When trigonal C<sub>2</sub>NO<sub>2</sub>Tm<sub>6</sub> (space group No. 164) (spin-orbit: if heavy) is calculated with r2SCAN, the r2SCAN square-wire resistivity ρ (w = 8 nm, T = 300 K, any SOC correction included) is 38.6 uOhm cm. When Zr3BSe2 (space group P63/mmc) (spin-orbit: if heavy) is calculated with r2SCAN, the r2SCAN square-wire resistivity ρ (w = 8 nm, T = 300 K, any SOC correction included) is 30.8 uOhm cm. We ran r2SCAN on hexagonal InNZr<sub>2</sub> (space group No. 194) and found that its r2SCAN square-wire resistivity ρ (w = 8 nm, T = 300 K, any SOC correction included) is 47.8 uOhm cm, its r2SCAN Drude scattering time τ of electrons at 300 K, including any SOC correction is 11.3 fs, its Ziman resistivity ρ<sub>e</sub>-ph at T = 77 K (r²SCAN plus SOC correction, if any) is 3.95 uOhm cm, its Drude plasma frequency from r2SCAN, SOC-corrected where applicable is 3.74 eV, its temperature coefficient of the phonon-limited resistivity at 300 K (r2SCAN, with any spin-orbit correction) is 0.393 % per K and its ρ<sub>max</sub>/ρ<sub>min</sub> over crystal directions is 1.14.